Simulation summary

HISS predicts that vanadium dioxide [C2/m, no. 12] has a unit cell volume (Z = 6) of 183.7 Å³.
DFT-PBEsol gives CdGeV6 [Pm-3, no. 200] a unit cell volume (Z = 1) of 110.7 Å³.
DFT-PBEsol predicts that Al5Ga3N7Sb [P3m1, no. 156] has a unit cell volume of 203.2 Å³ and a number of atoms in the cell of 16.
DFT-PBE predicts that BaBiMnP [I4/mmm, no. 139] (remark: not the ground state) has a unit cell volume of 445.4 Å³ and a number of formula units Z of 4.